Simulation summary

Compound & Space group & System & Functional & Result \\
\hline
Ca6N2Te3 & R-3c & at 300 K & r2SCAN+rVV10 & phononic part of the thermal conductivity for heat flow along the crystallographic a axis 2.2 W/(m·K); lattice thermal conductivity κ$_l$ in the b direction 2.2 W/(m·K); c-axis lattice thermal conductivity 3.4 W/(m·K) \\
SrBiO$_3$ & C2/c, no. 15 & V$_{\mathrm{O}}$ center, 8f lattice site located at 0.18, 0.03, 0.37 & DFT-HSE06 & (-2/0) CTL above the VBM 1.08 eV; (-2/0) CTL below the CBM 0.31 eV \\